* TiNbN2 (I41/amd): r2SCAN meta-GGA elastic shear modulus 169 GPa, Young's modulus 430 GPa
* CaPtZn2 (Cmcm): r2SCAN meta-GGA elastic shear modulus 22 GPa, Young's modulus 58 GPa
* Re3OsN (P-3m1): r2SCAN meta-GGA elastic shear modulus 232 GPa, Young's modulus 586 GPa
* RhCd (Pm-3m): r2SCAN meta-GGA elastic shear modulus 55 GPa, Young's modulus 147 GPa